First-principles data

HISS gives tetragonal Ta2Zr5 [I4/mmm] a lowest optical-branch frequency at the BZ center (negative for an imaginary mode) of 59.12 cm⁻¹.